[r²SCAN+SOC] orthorhombic GeO [Pmn2₁]: electronic band gap at the r2SCAN+SOC level = 1.25 eV
[r²SCAN+SOC] Y2Te3 [P21/m]: electronic band gap at the r2SCAN+SOC level = 0.86 eV